DFT results

According to LAK, CoPd5 (R32) has a total magnetic moment of 3.60 μB/formula unit.

According to r²SCAN, HfFeSn (F-43m) has a total magnetic moment of 1.82 μB/formula unit.

At the r2SCAN+U level, monoclinic V2MoO5 (C2/c) shows a total magnetic moment of 6.0 μB/formula unit.

At the r²SCAN level, tetragonal Mn2Ga (I4/mmm) shows a total magnetic moment of 0.00 μB/formula unit.

At the M06-SX level, Sc6MnZnN2 (R32) (remark: another spin order may be lower) shows a total magnetic moment of 4.92 μB/formula unit.

At the r²SCAN level, cubic Au2Hg3 (P4132) shows a total magnetic moment of 0.00 μB/formula unit.

At the r2SCAN+rVV10 level, trigonal NaTi5O4 (P-3m1) shows a total magnetic moment of 0.00 μB/formula unit.

At the GGA-PBEsol level, monoclinic Ti8Co6PdPt (P2/m) (remark: doubtful; another spin order may be lower) shows a total magnetic moment of 2.36 μB/formula unit.

At the r2SCANh level, orthorhombic BaLu2S4 (Pnma) shows a total magnetic moment of 0.00 μB/formula unit.

At the HSE06 level, monoclinic Ag2TiO3 (C2/m) shows a total magnetic moment of 0.00 μB/formula unit.

According to PBE+U, orthorhombic Fe2TaNbO8 (Imm2) has a total magnetic moment of 0.00 μB/formula unit.

At the GGA-PBEsol level, tetragonal MnIrCoAl (P4/nmm) (remark: another spin order may be lower) shows a total magnetic moment of 4.13 μB/formula unit.